Computed values

HSE06 hybrid DFT predicts that Y3LuCo4C4 (I-42m) (remark: doubtful) has an energy of mixing from YCoC and LuCoC in the P42/mmc structure of 1.190 meV/atom.